{"compound": "CaGe", "space_group": "Cmcm", "method": "PBEsol", "electron-phonon coupling constant λ": 0.290, "electrons' mean free path at 300 K [nm]": 8.376}
{"compound": "Zn3SeTe2", "space_group": "P3m1, No. 156", "system": "+1% biaxial strain in the (0001) plane", "method": "HSE06@PBE", "theoretical smallest direct gap [eV]": 1.472}
{"compound": "(H3O)LiSeO4", "space_group": "P1, No. 1", "method": "r2SCAN", "net magnetic moment [μB/atom]": 0.0}
{"compound": "calcium molybdate (CaMoO4)", "space_group": "I41/amd, No. 141", "method": "PBEsol", "mean electron effective mass [m_e]": 1.14}
{"compound": "SrPtS", "space_group": "Cmc21, No. 36", "method": "r2SCAN", "net magnetic moment [μB/atom]": 0.0}
{"compound": "Ga2AlBN4", "space_group": "P-42m, No. 111", "method": "PBEsol", "formation energy [eV/atom]": -0.8}
{"compound": "pyrochlore scandium pyrogermanate", "method": "r2SCAN", "hole mass in the heaviest direction [mₑ]": 2.32, "holes' distance to the next band at their edge [eV]": 0.18, "electrons' least distance to the next band, among the states near their edge [eV]": 0.00, "holes' least distance to the next band, among the states near their edge [eV]": 0.00, "distance from the electrons' edge to the other spin's [eV]": 0.00, "distance from the holes' edge to the other spin's [eV]": 0.00}
{"compound": "KAs4O6I", "space_group": "P6/mmm, No. 191", "method": "r²SCAN+rVV10", "formation energy [eV/atom]": -1.4}
{"compound": "CoPtO4", "space_group": "P2/m, No. 10", "method": "r2SCAN", "largest atomic moment [μB]": 0.36, "magnetisation [T]": 0.20, "size of the spin polarisation at Fermi level [%]": 90, "lead of parallel spins over the best other order [meV per magnetic atom]": 20}
{"compound": "rock-salt BaS", "space_group": "Fm-3m", "observed": "formation enthalpy = -111.2 kcal/mol (291 K)", "method": "PET-OMat-S (machine-learned potential)", "formation energy [eV/atom]": -2.1}
{"compound": "PbSb2O6-type strontium metaantimonate", "system": "temperature: 300, carriers: electrons, doping: 19", "method": "r2SCAN", "electronic permittivity, as AMSET was given it": 3.2, "static permittivity, as AMSET was given it": 8.7, "polar phonon's effective energy [meV]": 48, "longitudinal modulus, as AMSET was given it [GPa]": 169}
{"compound": "LaLiSi3", "space_group": "I4mm, No. 107", "method": "r2SCAN", "formation energy [eV/atom]": -0.3}